Calculated properties

We ran r²SCAN+rVV10 with HSE06 band edges on a film of R-3m PtCoO2(01-12) on P-4m2 InGaP2(100) [zincblende (110)] (remark: this method failed a lab check: a barrier's change between two metals on one substrate) and found that its n-type Schottky barrier height is 0.85 eV and its p-type Schottky barrier height is 0.93 eV.
When a film of R-3c Ni3C(01-12) on P41212 TeO2(101) is calculated with r²SCAN+rVV10 with HSE06 band edges (remark: this method failed a lab check: a barrier's change between two metals on one substrate), the n-type Schottky barrier height is 2.13 eV and the p-type Schottky barrier height is 2.00 eV.
We ran r²SCAN+rVV10 with HSE06 band edges on Pbcn Mo2C(101) on P42/nmc HfO2(101) (remark: this method failed a lab check: a barrier's change between two metals on one substrate) and found that its n-type Schottky barrier height is 2.61 eV and its p-type Schottky barrier height is 3.69 eV.
When ML WSi2N4 contacted by Pd(111) is calculated with r²SCAN+rVV10 with HSE06 band edges (remark: this method failed a lab check: a barrier's change between two contacts, against spectra), the n-type Schottky barrier height is 1.317 eV and the p-type Schottky barrier height is 1.377 eV.
We ran r²SCAN+rVV10 with HSE06 band edges on TiAl(101) on BaO(110) (rock salt structure) and found that its n-type Schottky barrier height is 0.08 eV.
We ran r²SCAN+rVV10 with HSE06 band edges on a film of Fm-3m Co2MnAl(111) on I4/mmm La2O2Te(101) (remark: this method failed a lab check: a barrier's change between two metals on one substrate) and found that its n-type Schottky barrier height is 1.27 eV and its p-type Schottky barrier height is 1.34 eV.
When a film of P4/mmm FePt(001) on P4/nmm CaHI(001) is calculated with r²SCAN+rVV10 with HSE06 band edges (remark: this method failed a lab check: a barrier's change between two metals on one substrate), the n-type Schottky barrier height is 1.30 eV and the p-type Schottky barrier height is 2.61 eV.
We ran r²SCAN with HSE06 band edges on the interface between Mg and InAlAs2(001) (remark: this method failed a lab check: a barrier's change between two contacts on one III–V crystal; this method failed a lab check: a barrier's change between two nitrides or other such compounds on Si or Ge) and found that its n-type Schottky barrier height is 0.238 eV and its p-type Schottky barrier height is 1.12 eV.